Simulation summary

We ran DFT (r2SCAN) on Zr3TiO4S4 in R3, no. 146 and found that its shear elastic modulus is 57 GPa and its Young's modulus is 151 GPa. When La2In3Si2 in C2/m, no. 12 is calculated with DFT (r2SCAN), the shear elastic modulus is 40.8 GPa, the Young's modulus is 101 GPa, the Poisson's ratio is 0.23, the D_calc is 6.47 g/cm^3, the inverse volume compressibility is 62.9 GPa and the elastic anisotropy index Aᵁ is 0.26. When Mg5Ga in Cmmm, no. 65 is calculated with DFT (r2SCAN), the shear elastic modulus is 23.5 GPa, the Young's modulus is 59.8 GPa, the Poisson's ratio is 0.27, the D_calc is 2.53 g/cm^3, the inverse volume compressibility is 43.8 GPa and the elastic anisotropy index Aᵁ is 0.33. When V4MnRu3 in P4/mmm is calculated with DFT (r2SCAN), the shear elastic modulus is 101 GPa, the Young's modulus is 257 GPa, the Poisson's ratio is 0.27, the D_calc is 8.75 g/cm^3, the inverse volume compressibility is 185 GPa and the elastic anisotropy index Aᵁ is 0.00. When RbGaSe2 in C2/c, no. 15 is calculated with r2SCAN+rVV10, the shear elastic modulus is 8 GPa and the Young's modulus is 21 GPa. When Mg3NiSi4P8 in C2, no. 5 is calculated with DFT (r2SCAN), the shear elastic modulus is 40 GPa and the Young's modulus is 102 GPa. When CuMnCl3 in R-3 is calculated with r2SCAN+U+rVV10, the shear elastic modulus is 13 GPa and the Young's modulus is 33 GPa. When CsNbSBr4 in C2, no. 5 is calculated with r2SCAN+rVV10, the shear elastic modulus is 8.3 GPa, the Young's modulus is 20.8 GPa, the Poisson's ratio is 0.25, the D_calc is 4.25 g/cm^3, the inverse volume compressibility is 13.3 GPa and the elastic anisotropy index Aᵁ is 1.4. When Hf4Zn2CN in P-3m1, no. 164 is calculated with DFT (r2SCAN), the shear elastic modulus is 84.6 GPa, the Young's modulus is 212 GPa, the Poisson's ratio is 0.25, the D_calc is 11.4 g/cm^3, the inverse volume compressibility is 141 GPa and the elastic anisotropy index Aᵁ is 0.33. When Ba2Pd6GaSi in C2/m, no. 12 is calculated with DFT (r2SCAN), the shear elastic modulus is 24.1 GPa, the Young's modulus is 66.1 GPa, the Poisson's ratio is 0.37, the D_calc is 7.84 g/cm^3, the inverse volume compressibility is 84.6 GPa and the elastic anisotropy index Aᵁ is 1.2. We ran DFT (PBEsol) on VRh2Be in Fm-3m, no. 225 and found that its shear elastic modulus is 36 GPa and its Young's modulus is 102 GPa. We ran DFT (r2SCAN) on ZnGaAl2 in P4/mmm and found that its shear elastic modulus is 24.7 GPa, its Young's modulus is 67.3 GPa, its Poisson's ratio is 0.36, its D_calc is 4.95 g/cm^3, its inverse volume compressibility is 81.8 GPa and its elastic anisotropy index Aᵁ is 0.15.